[rSCAN] Al3CoRu2 (P4/mmm), neutral vacant Ru site (Va_Ru), cell size N_atoms = 24: electronic density of states near the Fermi level (within about 0.4 eV) = 0.577 states/eV per atom
[r²SCAN + spin-orbit coupling] Al7ScN8 (Cm), conduction electrons: (S²σ/τ)_max at room temperature = 5.1 ×10¹⁰ W/(m K² s), (S²σ/τ)_max at T = 600 K = 16 ×10¹⁰ W/(m K² s), (S²σ/τ)_max at T = 900 K = 28 ×10¹⁰ W/(m K² s)
[PET-OMat-S (machine-learned potential)] Hf4Zr2AlAs2 (Amm2): bulk modulus B = 123 GPa
[r²SCAN+rVV10] AlZnAsSe (P-3m1): computed E_gap = 0.00 eV
[vdW-DF-cx] antifluorite Mg2Sn (Fm-3m): E_form = -0.21 eV per atom; vs expt.: formation enthalpy = -74 kJ/mol (fluorite structure, relative to gray tin)
[SevenNet-l3i5 (machine-learned potential)] MgH4O2Br2 (C2/m): mean atomic volume = 16.3 Å3/atom
[r²SCAN] Y2CoNi9 (Imm2): ρ_calc = 7.94 g/cm3, cohesive energy of the solid = 4.82 eV per atom, Fermi-level density of states = 0.778 per eV per atom
[r²SCAN+rVV10] amorphous 41.8Ta2O5-25.5SrO-25.5ZrO2-7.1SiO2 (mol%) (remark: a learned potential made the glass): mean Born effective charge of oxygen = -2.36 e, mean Born effective charge of silicon = 3.68 e, mean Born effective charge of strontium = 2.68 e, mean Born effective charge of tantalum = 5.77 e, mean Born effective charge of zirconium = 5.14 e
[r²SCAN] Pt4Y3Ca (I4/mmm): resistivity × MFP, worst axis = 11.1 ×10⁻¹⁶ Ω m²
[r²SCAN+rVV10] P4S4 (P2_1/c), (041) facet: surface formation energy = 0.16 J/m^2
[r²SCAN+U] NiSrF6 (R-3m): ab-plane effective electron mass = 4.9 m_e, effective electron mass in the c direction = 2.1 m_e
[GGA-PBEsol] BeCN2 (I-4m2): elastic modulus C33 = 465.3 GPa, elastic modulus C44 = 8.11 GPa, ν (Hill average) = 0.368